Computed values

AgCuAl (P3m1, #156) | EAM (force field) | unit cell volume: 46.09 Å³ | number of atoms in the cell: 3
ScNi6AsP3 (P-6m2, #187) | DFT (PBE) | unit cell volume (Z = 1): 138.3 Å³
RhAsS (Pca21) | DFT (PBEsol) | unit cell volume: 191.0 Å³ | number of formula units Z: 4
Cd4S2TeSe (I-4, #82) | Stillinger-Weber (force field) | unit cell volume: 442.3 Å³ | number of formula units Z: 2
K2Mo2O3(O2)4·4H2O (P-1, #2) | r2SCAN meta-GGA | unit cell volume: 634.5 Å³ | number of formula units Z: 2
NiNbSe2 (P63/mmc, #194) | DFT (PBE) | unit cell volume: 136.3 Å³ | number of formula units Z: 2 | volume per atom: 17.04 Å³
silicon-III | Tersoff (force field) | unit cell volume (16 atoms): 293.4 Å³ | volume per atom: 18.34 Å³
Mg2O (Fm-3m, #225) | r2SCAN meta-GGA | unit cell volume (12 atoms): 170.2 Å³
In5GaP3Sb3 (Pmm2, #25) | SevenNet-l3i5 (machine-learned potential) | unit cell volume: 362.1 Å³ | number of atoms in the cell: 12
Ti3C2 (R3m) | DFT (PBE) | unit cell volume (hexagonal axes): 182.9 Å³ | number of atoms in the cell: 15
HgZn(SeCN)4 (I-4, #82) | r2SCAN meta-GGA | unit cell volume: 623.3 Å³ | number of formula units Z: 2
SrCaTi2O6 (I-42m, #121) | rigid-ion Morse (force field) | unit cell volume: 234.1 Å³ | number of atoms in the cell: 20